Crystal; Symmetry; Functional; Result
Rb2CuZnF6; I4/mmm; r2SCAN; "cell volume (Z = 2) 283.0 Å³; volume per atom 14.15 Å³"
RuCoAgAl; F-43m; PBEsol; "unit cell volume 217.7 Å³; number of formula units Z 4"